Simulation summary

We ran r²SCAN+rVV10 and r²SCAN on P2 Rb3 S8 Sm1 (P2<sub>1</sub>, no. 4) and found that its maximum e<sub>31</sub>,f of a clamped film is 0.09 C m⁻² and its max. energy harvesting FoM is 0.12 GPa.